Calculated properties

Within r2SCAN with HSE06 band edges, a vacancy on the Rh sublattice in Ba4RhSbO8 in Cmmm, no. 65 (Δμ at the growth limit of lowest defect ΔHf) (remark: further charges may be stable) is found to have a defect formation energy E^f for a mid-gap Fermi level of 2.61 eV.

Mn on Ta's site in Ta2PdS6 in C2/m (in the growth that favours it most) was studied in r2SCAN+rVV10 with HSE06 band edges (remark: further charges may be stable), where its defect formation energy E^f for a mid-gap Fermi level equals 1.32 eV.

Within r2SCAN with HSE06 band edges, a vacancy on the Se sublattice in Ag2AlBSe4 in I-4, no. 82 (Δμ at the growth limit of lowest defect ΔHf) is found to have a defect formation energy E^f for a mid-gap Fermi level of 2.38 eV.

The H interstitial in Ba2TiS4 in Pnma, no. 62 (Δμ at the growth limit of lowest defect ΔHf) was studied in r2SCAN+rVV10 with HSE06 band edges, where its defect formation energy E^f for a mid-gap Fermi level equals 1.24 eV.

Within r2SCAN with HSE06 band edges, a C-on-As substitution in Sr2Zn2As3 in C2/m, no. 12 (4i site, fractional coordinates 0.11, 0, 0.96, growth regime where this defect forms most readily) is found to have a defect formation energy E^f for a mid-gap Fermi level of 3.13 eV.

Within r2SCAN+rVV10 with HSE06 band edges, Cr on Mg's site in Mg3HgSe4 in P-43m (in the growth that favours it most) is found to have a defect formation energy E^f for a mid-gap Fermi level of 1.30 eV.

A vacancy on the Dy sublattice in DyNiBi in F-43m, no. 216 (Δμ at the growth limit of lowest defect ΔHf) was studied in r2SCAN with HSE06 band edges (remark: further charges may be stable), where its defect formation energy E^f for a mid-gap Fermi level equals 1.56 eV.

An O interstitial in C3A in I4/mmm, no. 139 (Δμ at the growth limit of lowest defect ΔHf) was studied in r2SCAN with HSE06 band edges (remark: further charges may be stable), where its defect formation energy E^f for a mid-gap Fermi level equals -1.53 eV.

Li on Sr's site in Sr6CaHf(BO3)6 in R-3 (in the growth that favours it most) was studied in r2SCAN with HSE06 band edges (remark: further charges may be stable), where its defect formation energy E^f for a mid-gap Fermi level equals 0.05 eV.

A B-on-Si antisite defect in Ca2SiB2O7 in P-42_1m, no. 113 (Δμ at the growth limit of lowest defect ΔHf) was studied in r2SCAN with HSE06 band edges (remark: further charges may be stable), where its defect formation energy E^f for a mid-gap Fermi level equals -0.52 eV.

A Tm-on-Ba substitution in barium aluminum niobate in Fm-3m, no. 225 (Δμ at the growth limit of lowest defect ΔHf) was studied in r2SCAN with HSE06 band edges (remark: further charges may be stable), where its defect formation energy E^f for a mid-gap Fermi level equals 1.36 eV.

A Ti-on-vanadium substitution in TlVO(SO4)2 in P2_12_12_1, no. 19 (Δμ at the growth limit of lowest defect ΔHf) was studied in r2SCAN with HSE06 band edges (remark: further charges may be stable), where its defect formation energy E^f for a mid-gap Fermi level equals 1.20 eV.

A Cd-on-Zn antisite defect in CdZn4Se5 in I-4m2, no. 119 (Wyckoff site 4e at 0, 0, 0.39, growth conditions giving the lowest defect formation energy) was studied in r2SCAN with HSE06 band edges, where its defect formation energy E^f for a mid-gap Fermi level equals 0.09 eV.

A Cl interstitial in PrErH2Cl4 in P-6m2, no. 187 (chemical potential limit: equilibrium with host decomposition phases) was studied in r2SCAN+rVV10 with HSE06 band edges, where its defect formation energy E^f for a mid-gap Fermi level equals 3.61 eV.

Within r2SCAN+rVV10 with HSE06 band edges, a Pm-on-Ni substitution in Cs2Ni3S4 in P6_3/mmc, no. 194 (Δμ at the growth limit of lowest defect ΔHf) is found to have a defect formation energy E^f for a mid-gap Fermi level of 3.32 eV.

Within r2SCAN+rVV10 with HSE06 band edges, a vacancy on the Se sublattice in Zn2TeSe in P3m1, no. 156 (Δμ at the growth limit of lowest defect ΔHf) is found to have a defect formation energy E^f for a mid-gap Fermi level of 2.10 eV.

An Al-on-Be substitution in Be2TeSe in I-42d, no. 122 (Δμ at the growth limit of lowest defect ΔHf) was studied in r2SCAN with HSE06 band edges, where its defect formation energy E^f for a mid-gap Fermi level equals 0.60 eV.

F on Se's site in β-GeSe2 in P21/c (site 4e at 0.23 0.12 0.9, in the growth that favours it most) was studied in r2SCAN+rVV10 with HSE06 band edges, where its defect formation energy E^f for a mid-gap Fermi level equals 0.99 eV.

I on Se's site in Hg2P2Se6 in C2/c (site 8f at 0.21 0.11 0.16, in the growth that favours it most) was studied in r2SCAN+rVV10 with HSE06 band edges (remark: further charges may be stable), where its defect formation energy E^f for a mid-gap Fermi level equals 1.37 eV.

Cl on O's site in CaMgP2O7 in P-1 (site 2i at 0.37 0.1 0.66, in the growth that favours it most) was studied in r2SCAN with HSE06 band edges, where its defect formation energy E^f for a mid-gap Fermi level equals 1.80 eV.

An As-on-Te substitution in CaTe2 in Pa-3, no. 205 (Δμ at the growth limit of lowest defect ΔHf) was studied in r2SCAN+rVV10 with HSE06 band edges, where its defect formation energy E^f for a mid-gap Fermi level equals 1.58 eV.

Sb vacancy in Mg2InSbN4 in Pmn21 (in equilibrium with the phases into which the crystal would decompose) was studied in r2SCAN with HSE06 band edges (remark: further charges may be stable), where its defect formation energy E^f for a mid-gap Fermi level equals 4.14 eV.

Within r2SCAN+rVV10 with HSE06 band edges, S on Sn's site in BaSnS3 in Pnma (in the growth that favours it most) (remark: further charges may be stable) is found to have a defect formation energy E^f for a mid-gap Fermi level of 1.49 eV.

F on O's site in MgTa2O6 in Pbcn (site 8d at 0.08 0.12 0.59, in the growth that favours it most) was studied in r2SCAN with HSE06 band edges, where its defect formation energy E^f for a mid-gap Fermi level equals -0.82 eV.